Calculated properties

Calculations on Ca$_{2}$IrPt$_{3}$Sn$_{4}$ (space group No. 115) with r2SCAN yield an average volume per atom of 22 Å^3/atom.
With r2SCAN, we obtain for MoSi2-type Al$_{2}$Os (600 K) a wavenumber below which vibrational modes carry 50% of the heat current of 96 1/cm and a wavenumber below which vibrational modes carry 90% of the heat current of 312 1/cm.
Calculations on HfS$_{5}$Se$_{3}$Sn$_{3}$ (space group No. 160) with MACE-MPA-0 (machine-learned potential) yield an arithmetic mean of the Voigt and Reuss shear moduli of 20.79 GPa, a Young's modulus (Voigt–Reuss–Hill average) of 51.64 GPa, a C$_{11}$ of 66.92 GPa, a C$_{12}$ of 21.16 GPa, a C$_{13}$ of 14.48 GPa and a C$_{33}$ of 66.54 GPa.
Calculations on Cu$_{2}$LiS$_{4}$Sb (space group No. 121) with r2SCAN yield a calculated bandgap of 0.4 eV.
Calculations on Cd5OS4 (space group I-4m2) with PBEsol (remark: doubtful) yield a static relative permittivity of 12.
With HSE06, we obtain for GaN$_{4}$PZn$_{2}$ (space group No. 82) (+2% biaxial strain parallel to (001)) a lowest q = 0 optical phonon frequency ν$_{opt}$ (minus sign if imaginary) of 175.9 1/cm.
With HSE06+SOC, we obtain for electrons in potassium tetrahydridozincate (space group No. 62) a S (300 K, doping 1e+18 cm⁻³) of -576 uV/K, a S (300 K, doping 1e+19 cm⁻³) of -379 uV/K, a S (300 K, doping 1e+20 cm⁻³) of -191 uV/K and a S (300 K, doping 1e+21 cm⁻³) of -53 uV/K.
Calculations on the (110) face of AgCu$_{7}$ (space group No. 65) (terminated by a half layer of Ag, with Cu beneath) with r2SCAN yield a directionally averaged tensile surface stress of 1.8 N/m.
With r2SCAN, we obtain for Sr3Ni2Ga9 (space group Immm) a reflectivity for light of wavelength 450 nm of 51 %, a reflectivity for light of wavelength 550 nm of 56 %, a reflectivity for light of wavelength 633 nm of 54 % and a reflectivity for light of wavelength 650 nm of 54 %.
With r²SCAN shifted to the HSE06 gap, we obtain for sodalite-type ClGa$_{3}$Li$_{4}$O$_{12}$Si$_{3}$ a refractive index extrapolated to infinite wavelength of 1.58, a high-frequency dielectric constant ε$_{∞}$ of 2.48, a 589 nm refractive index of 1.59, a V-number of 62, an energy at which direct absorption first reaches 1 per micrometre of 6.31 eV and a calculated optical absorption onset relative to E$_{g}$ of 0.06 eV.
With PBEsol, we obtain for N$_{5}$Nb$_{3}$V$_{2}$ (space group No. 187) (remark: doubtful) a phonon resistivity ρ$_{ph}$ perpendicular to c at room temperature of 25.30 μΩ·cm, a phonon-limited electrical resistivity ρ$_{c}$ at room temperature of 55.53 μΩ·cm, a λ$_{e}$-ph of 0.105 and an electron mean free path (EMFP) at room temperature of 17.20 nm.
Calculations on Sc3ZnIn (space group Cmcm) with r2SCAN yield a 5p orbital population per In atom (occupied states) of 3.0 and an In 5p-band center vs. E$_{F}$ (occupied states) of -2.25 eV.